Calculated properties

[r2SCAN] non-crystalline O-In-Ga-Zn (14.3 at.% In, 14.3 at.% Ga and 14.3 at.% Zn, balance O), interstitial nitrogen, average over sites (remark: the same calculation in HSE06 failed its lab check; a learned potential made the glass): transition level above valence band (+1/0) = 1.02 eV, transition level above valence band (0/-1) = 1.48 eV, transition level above valence band (-1/-2) = 2.58 eV, transition level above valence band (-2/-3) = 1.94 eV, transition level above valence band (+1/-1) = 1.25 eV, transition level above valence band (-1/-3) = 2.26 eV
[HSE06] trirutile ZnTa2O6, oxygen interstitial: transition level above valence band (0/-2) = 2.53 eV, transition level below conduction band (0/-2) = 1.94 eV
[r2SCAN with HSE06 band edges] La3GaO6 (space group Cmc21), zirconium incorporated on the lanthanum sublattice, Wyckoff site 4a, x = 0, y = 0.11, z = 0: transition level above valence band (+1/-1) = 4.15 eV, transition level below conduction band (+1/-1) = 1.33 eV
[DD-RSH-CAM] Be2TeS (space group I-42d), Li on Be's site (remark: further charges may be stable): transition level above valence band (0/-1) = 0.68 eV, transition level below conduction band (0/-1) = 2.65 eV